Simulation summary

According to DFT-r2SCAN, V2CoNi in P4/mmm, tetragonal has a K0 of 208 GPa. At the DFT-r2SCAN level, CoFeS4 in P21/c, monoclinic shows a K0 of 130 GPa. According to DFT-r2SCAN, Pr3NiGa10 in Pmmm, orthorhombic has a K0 of 84 GPa. According to PET-OMat-S (machine-learned potential), FeCo3Ni2 in Amm2, orthorhombic has a K0 of 86 GPa. At the DFT-r2SCAN level, ScMgZnIn in Pmmm shows a K0 of 66 GPa. According to r²SCAN+rVV10, BaCu2P2Se6 in P-1, triclinic has a K0 of 29 GPa. At the PET-OMat-S (machine-learned potential) level, Ti2CrWMn2 in P4mm, tetragonal ((1+1) SL) shows a K0 of 174 GPa. According to r²SCAN+U, CaV2(P2O7)2 in P-1, triclinic has a K0 of 81 GPa. At the DFT-r2SCAN level, LaIr6B4 in P6/mmm, hexagonal shows a K0 of 245 GPa. According to DFT-PBEsol, BaHgS2 in C2/m, monoclinic has a K0 of 20 GPa. According to DFT-r2SCAN, Cu2MgO4 in Cmcm, orthorhombic has a K0 of 186 GPa. At the DFT-r2SCAN level, Zr4GeC3 in P63/mmc shows a K0 of 183 GPa. According to DFT-r2SCAN, Hf5ZrN6 in P-3m1, trigonal has a K0 of 270 GPa. At the PET-OMat-S (machine-learned potential) level, Ti4PSb3 in Cmmm shows a K0 of 95 GPa. At the DFT-r2SCAN level, Ca2SnS4 in P21/m, monoclinic shows a K0 of 57 GPa. According to DFT-r2SCAN, Pd6PtGa2 in Fmmm, orthorhombic has a K0 of 177 GPa. According to DFT-r2SCAN, Y2Mo2C3 in C2/m has a K0 of 165 GPa. At the DFT-r2SCAN level, Ti3Nb2Sn in Cmmm, orthorhombic shows a K0 of 135 GPa. According to r²SCAN+rVV10, YP5 in P21/m, monoclinic has a K0 of 72 GPa. According to DFT-r2SCAN, Sr2Au6Zn3 in R-3c has a K0 of 86 GPa. According to DFT-r2SCAN, ZnScAlS4 in Imma, orthorhombic has a K0 of 86 GPa. According to DFT-r2SCAN, Zr2AgIn in P4/mmm, tetragonal has a K0 of 106 GPa. At the DFT-r2SCAN level, La8NiAu2 in C2/m, monoclinic shows a K0 of 37 GPa. At the DFT-r2SCAN level, Be4Sb2SiTe3 in I-4m2, tetragonal shows a K0 of 60 GPa.